r2SCAN with HSE06 band edges predicts that a carbon atom occupying an oxygen lattice site in NbCuO₃ in C2/m (4i Wyckoff site with reduced coordinates (0.13, 0, 0.44)) (remark: further charges may be stable) has a no-phonon line energy for electron trapping by the defect in charge state +3 of 1.24 eV and a classical CC-diagram barrier to nonradiative electron trapping by a defect of charge +3 of 0.12 eV.
PET-OMAD-S+D3(BJ) (machine-learned potential) predicts that ZrS2 in R-3m (+1% biaxial strain in the (0001) plane, other dimensions held) has a lowest zone-centre optic mode frequency (negative when imaginary) of 26.37 1/cm.
GGA-PBEsol gives Zn₂SeTe in R3m (under biaxial strain of +1% in the (0001) plane) a lowest zone-centre optic mode frequency (negative when imaginary) of 45.46 1/cm.
r2SCAN+rVV10 gives Ca2GaBiAs in P21/m an imaginary dielectric function ε2 (interband only) at 0.5 eV of 3.1, an imaginary dielectric function ε2 (interband only) at 0.75 eV of 3.5, an imaginary dielectric function ε2 (interband only) at 1 eV of 2.8, an imaginary dielectric function ε2 (interband only) at 1.25 eV of 6.2, an imaginary dielectric function ε2 (interband only) at 1.5 eV of 10 and an imaginary dielectric function ε2 (interband only) at 2 eV of 11.
r2SCAN with HSE06 band edges gives a film of NbAu₂ on AlGaAs₂(110) (remark: this method failed its lab check) a Schottky barrier to the conduction band of 1.03 eV and a Schottky barrier to the valence band of 0.71 eV.
r²SCAN gives ScNbO₄ (scandium niobate) in C2/c an elastic stiffness C46 of -3.2 GPa.
GGA-PBEsol predicts that InCaCsBr₂Cl₄ in C2 has a lowest zone-centre optic mode frequency (negative when imaginary) of 27.11 1/cm, an average ε∞ of 2.758 and a static refractive index n(0) averaged over directions of 1.661.
r²SCAN predicts that GaNi₂Ta₃ in C2/m has a mean atomic volume of 15 A^3/atom.
r2SCAN+rVV10 predicts that ScCa₂NaBr₈ in P2/m has a Sc 3d PDOS per atom integrated over occupied states of 1.5, a Br 4p PDOS per atom integrated over occupied states of 5.6 and an occupied Br 4p band centre relative to the VBM of -1.32 eV.
HLE17 gives Li3SbTe4 in I-42m a calculated bandgap of 1.0 eV.
r2SCAN+U+rVV10 gives VTiKBr₆ in C2/c a m*h,a of 15 m_0, a hole effective mass along [010] of 24 m_0 and an effective hole mass along the crystallographic c axis of 34 m_0.
HSE06 with spin–orbit coupling gives holes in AlCdSbS in R3m a Seebeck coefficient at 300 K and a carrier concentration of 1e+18 cm⁻³ of 375 μV K⁻¹, a Seebeck coefficient at 300 K and a carrier concentration of 1e+19 cm⁻³ of 190 μV K⁻¹, a Seebeck coefficient at 300 K and a carrier concentration of 1e+20 cm⁻³ of 70 μV K⁻¹ and a Seebeck coefficient at 300 K and a carrier concentration of 1e+21 cm⁻³ of 26 μV K⁻¹.
r²SCAN predicts that Pd4Pt5Cu in P4/mmm has a Pd 4d PDOS at EF (states/eV/Pd atom) of 1.45, a Pt 5d PDOS at EF (states/eV/Pt atom) of 1.49 and a Cu 3d PDOS at EF (states/eV/Cu atom) of 0.51.
r2SCAN+rVV10 gives C22H12S4 in P-1 a calculated bandgap of 1.6 eV.
HSE gives C₁₄H₁₃NO₇ in P2₁ a calculated bandgap of 3.4 eV.
r2SCAN+U gives VNbO₄ in C2/m (600 K) a lattice thermal conductivity κL of an individual 100 nm crystallite along the a axis of 3.9 W/(m·K), a lattice thermal conductivity along the b axis within a single 100 nm grain of 6.8 W/(m·K) and a c-axis κph within one 100 nm crystallite of 4.0 W/(m·K).
PET-OMat-S (machine-learned potential) gives Cu₂SiSe₃ in Cmc2₁ a G_VRH of 28.59 GPa, a Young's modulus (Voigt–Reuss–Hill average) of 74.79 GPa, a Poisson's ratio (Voigt–Reuss–Hill average) of 0.308, a polycrystalline longitudinal sound velocity of 4.497 km/s, an aggregate shear-wave velocity VS of 2.368 km/s and a Debye temperature (elastic) of 284.4 K.
r²SCAN gives Rh₁₂BaB₆ in R3̄m a calculated bandgap of 0.0 eV.
GGA-PBEsol predicts that CsRbV2N4 in F-43m has a bulk modulus B of 112 GPa.
r2SCAN+rVV10 predicts that TaMnTe₄ in P3̄m1 has an imaginary dielectric function ε2 (interband only) at 0.5 eV of 54, an imaginary dielectric function ε2 (interband only) at 0.75 eV of 27, an imaginary dielectric function ε2 (interband only) at 1 eV of 15, an imaginary dielectric function ε2 (interband only) at 1.25 eV of 13, an imaginary dielectric function ε2 (interband only) at 1.5 eV of 12 and an imaginary dielectric function ε2 (interband only) at 2 eV of 9.6.
r2SCAN+U+rVV10 shifted to the HSE06 gap gives Mn₃Se₄O₁₂ in P1̄ a zero-frequency electronic refractive index of 2.03, a high-frequency dielectric constant of 4.11, a real refractive index (589 nm) of 2.17, a static electronic birefringence of 0.164, a Δn at 589 nm of 0.270 and a direct absorption edge (α = 1 μm⁻¹) of 2.01 eV.
r2SCAN+rVV10 gives InCdSrCl₅ in C2/c a mean atomic volume of 32 A^3/atom.
r2SCAN+U predicts that TaMnBa₄O₈ in Cmmm has a linear pressure coefficient of Eg of -9.3 meV/GPa, a calculated derivative of the band gap with respect to ln V of 1.01 eV, a calculated slope of the minimum direct gap vs. ln(V/V0) of 1.03 eV, a log-log slope of magnetic moment versus volume of 0.14 and a bulk modulus B of 108 GPa.
GGA-PBEsol predicts that GaPtZrLi in F4̄3m has a C44 of 103.3 GPa, a Poisson's ratio (Voigt–Reuss–Hill average) of 0.290, a polycrystalline longitudinal sound velocity of 4.914 km/s, an aggregate shear-wave velocity VS of 2.674 km/s and a Debye temperature (elastic) of 356.8 K.
r²SCAN predicts that the (102) surface of AgCuIn2S4 in I-4 (ending in S over AgCuIn2S3 and, on the other side, ending in AgCuIn2S3 over S) has a surface energy averaged over both terminations of 0.52 J m-2, an E − E_VBM of occupied surface states of 0.20 eV and a half the trace of the mean surface stress tensor (tensile positive) of 0.2 N/m.
r2SCAN with spin–orbit coupling predicts that holes in Ca₆Ge₂NF in Fm3̄m (remark: The undoped crystal's own electrons and holes change the coefficient by 10 μV/K or more up to 10¹⁸ per cm³ at 600 K and up to 10¹⁹ at 900 K, and the second set's often at heavier doping and lower temperature too. Those values hang on the gap, and on giving electrons and holes the same relaxation time. r2SCAN usually makes a gap too narrow. HSE06 gives these bands a gap of 0.66 eV) has a Seebeck coefficient at 900 K and a carrier concentration of 1e+18 cm⁻³ of 88 μV K⁻¹, a Seebeck coefficient at 900 K and a carrier concentration of 1e+19 cm⁻³ of 292 μV K⁻¹, a Seebeck coefficient at 900 K and a carrier concentration of 1e+20 cm⁻³ of 190 μV K⁻¹ and a Seebeck coefficient at 900 K and a carrier concentration of 1e+21 cm⁻³ of 82 μV K⁻¹.
HSE gives an aluminum atom occupying a magnesium lattice site in In₂MgGeN₄ in I4̄2m (1 out of 5) a calculated largest gap near EF of 1.718 eV and a calculated ε(lowest unoccupied) − ε(highest occupied) of 0.000 eV.
the study of a defect (r2SCAN, against HSE06's band edges) predicts that a nitrogen atom occupying an oxygen lattice site in α-thorium silicate has a defect formation energy E_f (EF at midgap, most favorable chemical potentials) of 1.64 eV.
r2SCAN+rVV10 gives PuSc₂Rb₃S₆ in C2/m a valence-band effective DOS at 300 K of 1.1e+21 per cm³, a separation of the two highest valence bands in the VBM spin channel of 0.00 eV and an energy separation between the spin-up and spin-down valence-band maxima of 1.38 eV.
HSE predicts that Y₃GeOS in P2₁/m has a calculated bandgap of 0.0 eV.
r2SCAN+rVV10 predicts that La₄SbP₂O in Cmcm has an absorption cross section per unit volume of a small sphere in water from 400 to 700 nm of 9.3 μm²/μm³ and an absorption cross section per unit volume of a small sphere in water from 700 to 1350 nm of 5.3 μm²/μm³.
GGA-PBEsol gives a neutral iron vacancy defect (next to 8 Co) in Co₄Fe₃ in R3̄m (supercell size: 28 atoms) an average outward displacement of the defect's nearest neighbors of -0.031 angstrom and a greatest distance moved by any host atom of 0.047 angstrom.